[r²SCAN+U shifted to the HSE06 gap] Ca2NbVO6 (P-1): refractive index at 26° from [001] at a wavelength of 589 nm = 2.28, refractive index at 66° from [001] at a wavelength of 589 nm = 2.31, index of refraction at 42° to the a-axis for a wavelength of 589 nm = 2.33
[r²SCAN+rVV10 shifted to the HSE06 gap] BiAlBr6 (P-1): refractive index at 41° from [001] at a wavelength of 589 nm = 2.11, index of refraction at 589 nm along a principal axis tilted 48° from b = 2.14, index of refraction at 33° to the a-axis for a wavelength of 589 nm = 2.16
[r²SCAN+rVV10 shifted to the HSE06 gap] Cr2Se2BrCl (Pmm2): index of refraction along a at a wavelength of 589 nm = 3.08, nb(589 nm) = 1.77, RI at 589 nm (along c) = 2.78
[r²SCAN+rVV10 shifted to the HSE06 gap] ordered BeI0.5Cl1.5 (Cm): index of refraction at 22° to the a-axis for a wavelength of 589 nm = 1.71, refractive index at 47° from [001] at a wavelength of 589 nm = 1.79, nb(589 nm) = 1.79